Simulation summary

wurtzite AlN (P63mc)
functional: DFT-r2SCAN
unit cell volume: 41.62 Å³
number of atoms in the cell: 4

TeOS (P2$_{1}$/m)
functional: rev-vdW-DF2
remark: doubtful: it relaxed to a cell whose proportions differ from the given one's by over 8%
unit cell volume (6 atoms): 109.3 Å³

Cu$_{2}$AuPdLu$_{4}$ (Pm)
functional: PET-OMat-S (machine-learned potential)
unit cell volume: 167.8 Å³
number of atoms in the cell: 8

Al$_{2}$Co$_{2}$S$_{5}$ (R3m)
functional: r²SCAN+rVV10
unit cell volume (hexagonal axes): 3676 Å³
number of atoms in the cell: 216
volume per atom: 17.02 Å³

WZrSi (P$\bar{6}$2m)
functional: DFT-PBE
unit cell volume (Z = 3): 152.1 Å³
volume per atom: 16.90 Å³

Zn$_{4}$HgS$_{5}$ (R3m)
functional: DFT-PBE
unit cell volume (hexagonal axes): 651.3 Å³
number of formula units Z: 3

ZnAg$_{2}$SiS$_{4}$ (I$\bar{4}$2m)
functional: DFT-r2SCAN
unit cell volume (16 atoms): 332.2 Å³

Rh$_{4}$InLiO$_{8}$ (F$\bar{4}$3m)
functional: DFT-r2SCAN
unit cell volume (Z = 4): 646.8 Å³

In$_{5}$AlAs$_{6}$ (Cm)
functional: DFT-PBEsol
unit cell volume: 651.0 Å³
number of formula units Z: 2
volume per atom: 27.12 Å³

AgIr$_{2}$Y$_{2}$ (Immm)
functional: PET-OMat-S (machine-learned potential)
unit cell volume: 210.2 Å³
number of atoms in the cell: 10
volume per atom: 21.02 Å³

CuAlSe2 (P42/m)
functional: DFT-HSE06
unit cell volume: 230.2 Å³
number of atoms in the cell: 8
volume per atom: 28.77 Å³

Li$_{6}$GeS (I4$_{1}$/amd)
functional: DFT-r2SCAN
unit cell volume (Z = 4): 451.8 Å³

Bi$_{2}$PbS$_{4}$ (R$\bar{3}$m)
functional: r²SCAN+rVV10+SOC
unit cell volume (hexagonal axes, 21 atoms): 546.8 Å³

In$_{2}$Bi$_{2}$Te$_{3}$S$_{3}$ (Pm)
functional: r²SCAN+D3(BJ)
unit cell volume (10 atoms): 289.1 Å³

CuC4N2H4Cl2 (C2/m)
functional: HSE06+D3
unit cell volume: 303.8 Å³
number of atoms in the cell: 26
volume per atom: 11.68 Å³

RbCs$_{3}$Br$_{4}$F$_{4}$ (Amm2)
functional: DFT-HSE06
unit cell volume: 740.1 Å³
number of atoms in the cell: 24

Ta2CoRu5 (I4/mmm)
functional: DFT-r2SCAN
unit cell volume: 225.6 Å³
number of formula units Z: 2

RuNiLa$_{2}$O$_{6}$ (P2$_{1}$/c)
functional: DFT-r2SCAN
unit cell volume (20 atoms): 245.2 Å³

ScVTe4 (P-6m2)
functional: PBE+D3(BJ)
unit cell volume (Z = 1): 155.8 Å³

yttrium monoaluminate (YAlO$_{3}$) (R$\bar{3}$c)
functional: DFT-r2SCAN
unit cell volume (hexagonal axes): 303.0 Å³
number of atoms in the cell: 30
volume per atom: 10.10 Å³

GaYSc$_{2}$N$_{4}$ (C2/m)
functional: r²SCAN+SOC
unit cell volume: 189.0 Å³
number of atoms in the cell: 16

Ti$_{2}$LiNaO$_{4}$ (C2/m)
functional: DFT-PBEsol
unit cell volume: 155.3 Å³
number of formula units Z: 2

TaTe4 (P4/mcc)
functional: DFT (LDA)
unit cell volume (10 atoms): 277.5 Å³

W$_{2}$LiN$_{4}$H$_{3}$ (P3m1)
functional: vdW-DF3-opt2
unit cell volume: 85.60 Å³
number of formula units Z: 1

NiPt$_{2}$Fe (P4/mmm)
functional: DFT-PBEsol
unit cell volume: 52.81 Å³
number of atoms in the cell: 4

La$_{2}$AsI$_{2}$ (R$\bar{3}$m)
functional: vdW-DF3-opt2
unit cell volume (hexagonal axes): 533.4 Å³
number of atoms in the cell: 15

Cs2RbCl3 (Cmmm)
functional: r²SCAN+rVV10
unit cell volume (12 atoms): 391.4 Å³

SnGaAgS$_{4}$ (I$\bar{4}$)
functional: r²SCAN+rVV10
unit cell volume: 330.7 Å³
number of atoms in the cell: 14

VTaO$_{4}$ (Pmc2$_{1}$)
functional: DFT-HSE06
unit cell volume (12 atoms): 147.8 Å³
volume per atom: 12.31 Å³

GaPt$_{2}$B$_{2}$ (P2$_{1}$)
functional: DFT-r2SCAN
unit cell volume (80 atoms): 980.8 Å³

Al$_{2}$Zn$_{2}$La (I4/mmm)
functional: DFT-PBEsol
unit cell volume (Z = 2): 192.9 Å³
volume per atom: 19.29 Å³

Mo$_{2}$AsP$_{3}$ (Cm)
functional: PET-MAD-S 1.6 (machine-learned potential)
unit cell volume: 184.7 Å³
number of formula units Z: 2
volume per atom: 15.39 Å³